Computed values

At the r2SCAN level, LiTmSn₂ (P4/mmm) shows a volume of the unit cell of 91.28 Å³ and a number of atoms in the cell of 4. According to GFN1-xTB (tight binding), Ru₃IrO₈ (Cmmm) has a unit-cell volume (24 atoms) of 258.8 Å³ and a volume per atom of 10.78 Å³. According to r2SCAN+rVV10, In₂GeSe₅ (Cmce) has a cell volume V of 1803 Å³ and a number of formula units Z of 8. According to LDA, Ni₃CuInBi (P6̄m2) has a conventional cell volume (6 atoms) of 85.03 Å³. According to HSE06, SrMg₂Sb₂ (P3̄m1) has a volume of the unit cell (Z = 1) of 151.4 Å³. At the MACE-MPA-0 (machine-learned potential) level, Sn₂GeSiO₈ (Pm) shows a unit cell volume (12 atoms) of 128.2 Å³. At the SevenNet-0 (machine-learned potential) level, Mo₃CrN₄ (P2/m) shows a volume of the conventional unit cell of 78.34 Å³ and a number of formula units Z of 1. At the SevenNet-0 (machine-learned potential) level, Ca₂PtAuP₂ (P6̄m2) shows a unit cell volume of 125.1 Å³, a number of formula units Z of 1 and a volume per atom of 20.84 Å³.